tetragonal Sr2RuSnO6 [I4/m] | RPBE (remark: another spin order may be lower) | net magnetic moment per f.u. 2.01 μB
rhombohedral Na3CuTi3S8 [R-3m] | r2SCAN | total magnetic moment per formula unit 0.01 μB